| Compound | Space group | Functional | Result |
|---|---|---|---|
| SrPdPuS3 | P21/m, No. 11 | r2SCAN | magnitude of m_s(Pu) with SOC 4.23 μ_B; spin contribution to the total magnetic moment with SOC 4.29 μB per formula unit |
| HfAlC2 | P4/mmm | r2SCAN | Debye characteristic temperature from elastic data 550.8 K |